Calculated properties

cubic LaAs$_3$O$_6$ in No. 212
functional: DFT-HSE06
unit cell volume (Z = 8): 1370 Å³

Mg4VPt5 in P4/mmm
functional: DFT-r2SCAN
cell volume V (10 atoms): 152.9 Å³

CuAu-ordered Al$_{0.5}$Ga$_{0.5}$As
functional: PET-OMAD-S (machine-learned potential)
unit cell volume: 91.35 Å³
number of atoms in the cell: 4

hexagonal RhCo$_3$ in No. 194
functional: DFT-PBEsol
conventional cell volume (Z = 2): 90.68 Å³
volume per atom: 11.34 Å³

triclinic ordered MoS$_{1.5}$Te$_{0.25}$Se$_{0.25}$ in No. 1
functional: PET-OMat-S+D3(BJ) (machine-learned potential)
unit-cell volume (12 atoms): 223.1 Å³

cubic MgScIrPt in No. 216
functional: DFT-PBEsol
cell volume V (Z = 4): 252.7 Å³

Pt3Al in Pm-3m
functional: DFT-PBE
cell volume V: 60.09 Å³
number of formula units Z: 1
volume per atom: 15.02 Å³

tetragonal B$_2$PAs in No. 122
functional: PET-OMat-S (machine-learned potential)
cell volume V (16 atoms): 205.0 Å³

tetragonal Mg$_3$Ag$_7$Zn$_2$ in No. 139
functional: DFT-r2SCAN
unit cell volume (24 atoms): 406.6 Å³

CaAg4P2 in R-3m
functional: r2SCAN+SOC
unit cell volume (hexagonal axes): 394.7 Å³
number of atoms in the cell: 21
volume per atom: 18.80 Å³

trigonal WNbSi$_3$C$_5$ in No. 156
functional: DFT-r2SCAN
cell volume V: 116.3 Å³
number of formula units Z: 1

triclinic SbTeS$_2$ in No. 1
functional: vdW-DF-cx
cell volume: 220.3 Å³
number of atoms in the cell: 8